crystal & space group & case & theory & result \\
\hline
Ni$_{6}$Fe$_{5}$Ge & No. 71 & - & r2SCAN & elastic constant (C11) 230 GPa; elastic constant (C12) 162 GPa; elastic constant (C13) 142 GPa; elastic constant (C22) 292 GPa; elastic constant (C23) 158 GPa; elastic constant (C33) 226 GPa \\
CoSi(110) [P2$_{1}$3] deposited on GaP(110) [F-43m] & - & - & r2SCAN+rVV10 & shortest distance across 2.19 Å; interface dipole 0.43 eV \\
MnTi$_{10}$Sb$_{5}$ & No. 97 & - & r2SCAN & log moment slope with log volume 2.59; hydrostatic bulk modulus 118 GPa \\
ordered Cu$_{2}$CdGeSe$_{0.5}$S$_{0.5}$Te$_{3}$ & No. 8 & +3% biaxial strain in the (001) plane & r2SCAN & volume 27.7 Å³/atom \\
tetragonal YPO$_{4}$ & - & - & PBE+D3 & highest phonon at Γ with LO-TO splitting 1150 cm⁻¹ \\
ordered Mg$_{0.5}$Cd$_{0.5}$O & No. 166 & electron carriers & HSE06+SOC & Seebeck coefficient at 300 K (doping 1e+18 per cm³) -323 μV/K; Seebeck coefficient at 300 K (doping 1e+19 per cm³) -143 μV/K; Seebeck coefficient at 300 K (doping 1e+20 per cm³) -38 μV/K \\
Bi$_{7}$PbO$_{8}$Cl$_{8}$ & No. 99 & no spin & HSE06+D3 & formation energy -1.29 eV/atom \\
Ni$_{3}$P & No. 82 & at 600 K & r2SCAN & median free path (heat carriers) 10 nm; median speed (heat carriers) 2.6 km/s; median lifetime (heat carriers) 3.0 ps \\
CuPd$_{4}$Cr & No. 123 & - & r2SCAN & resistivity times mean free path along worst axis 23.2 ×10⁻¹⁶ Ω m² \\
MnBaP$_{2}$O$_{7}$ & No. 14 & - & r2SCAN+U & highest phonon frequency 1187 cm-1; highest longitudinal phonon frequency at gamma 1187 cm-1; mean phonon frequency 462 cm-1; Debye temperature of the mean phonon frequency 885 K; widest phonon gap 170 cm-1; zero point energy 85.8 meV/atom \\
AlNaSe$_{2}$ & No. 122 & - & r2SCAN & hole mass (harmonic mean over directions) 0.639 m_e \\
MgFe2O4 & Cmcm & (130) surface, ending in O over Mg, from the bulk band edges & HSE06 & surface electron affinity 3.36 eV \\
SmCu2Si2 & #139 & - & r2SCAN & field gradient Vzz (Cu) -1.45 ×10²¹ V/m²; field gradient's asymmetry (Cu) 0.00; quadrupole coupling size (Cu) 7.70 MHz; highest NQR line (Cu) 3.85 MHz; field gradient Vzz (Si) 1.47 ×10²¹ V/m²; field gradient's asymmetry (Si) 0.00 \\
ordered Sn$_{0.5}$Si$_{0.5}$O$_{2}$ & No. 82 & -2.4% uniaxial strain along [100] & r2SCAN & energy relative to the unstrained cell 1.548 meV/atom; uniaxial stress, positive in tension -0.819 GPa \\
Ru$_{2}$Cr$_{3}$V$_{4}$ & No. 164 & - & r2SCAN & resistivity times mean free path along worst axis 32.5 ×10⁻¹⁶ Ω m² \\
Hf2TaNbN4 & P3m1 & - & MACE-MPA-0 (machine-learned potential) & lowest optical phonon at the zone centre (negative if imaginary) 90.00 cm⁻¹ \\